At the phonons alone in r2SCAN, at 300 K level, Ti2NbWC4 (P2/m, no. 10) shows an electronic mean free path ℓ at T = 300 K calculated with r²SCAN of 3.2 nm.